First-principles data

Task: estimate the rev-vdW-DF2 result for D022-TiGa3.
Answer: electronic DOS in a window of about ±0.2 eV centered on the Fermi energy 0.368 states/eV per atom and mean Fermi velocity ⟨vF⟩ 5.448 10⁵ m/s

Q: What does DFT (PBE) give for KBaInP2 in Cmc2_1, orthorhombic?
A: The calculated minimum direct energy gap is 0.42 eV.

Task: estimate the r2SCAN meta-GGA result for ScZr2NbAu2 in P4/mmm, tetragonal.
Answer: volume 19.8 Å³/atom

Task: estimate the DFT (PBEsol) result for the neutral O interstitial in ordered Zr0.5Ti0.5Si2 in P2/c, monoclinic (36-atom simulation cell).
Answer: electronic DOS in a window of about ±0.4 eV centered on the Fermi energy 0.334 states/eV per atom

Q: What does r2SCAN meta-GGA give for Cs2PoO3 in P2_1/c, monoclinic?
A: The magnetic moment is 0.00 μ_B/atom.

Q: What does GLLB-SC give for CdZnS2 in P-4m2?
A: The calculated Eg is 2.81 eV.

Q: What does DFT-LDA give for NiCuAl in Imm2, orthorhombic?
A: The volume is 11.4 Å³/atom.

Q: What does r2SCAN+rVV10 give for Sr3MnCrN4 in C2, monoclinic?
A: The crystallographic density Dx is 5.15 g/cc, the energy relative to competing phases is 131 meV per atom and the atomisation energy per atom is 4.46 eV atom⁻¹.

Q: What does DFT (PBE) give for Li2Mn3F12 in C2?
A: The magnetic moment is 0.65 μ_B/atom.

Task: estimate the DFT (PBEsol) result for ordered Sc0.8In0.2N in C2/m, monoclinic.
Answer: distance from indium to the closest atom in its first coordination shell 2.312 angstrom and longest In bond length in the first coordination shell 2.316 angstrom

Q: What does r2SCAN meta-GGA give for ThTi2N4 in Pnma, orthorhombic?
A: The crystallographic density Dx is 6.64 g/cc, the energy relative to competing phases is 45 meV per atom and the atomisation energy per atom is 6.63 eV atom⁻¹.

Q: What does r2SCAN meta-GGA give for Hf2Sb2N in P-3m1, trigonal?
A: The calculated Eg is 0.00 eV.